Computed values

Crystal, Symmetry, Functional, Result
CdTiO3, R3c, PET-OMat-S (machine-learned potential), "volume of the conventional unit cell (hexagonal axes, 30 atoms) 353.9 Å³; volume per atom 11.80 Å³"
HfZrC2, P4/mmm, DFT (r2SCAN), volume of the conventional unit cell (4 atoms) 51.03 Å³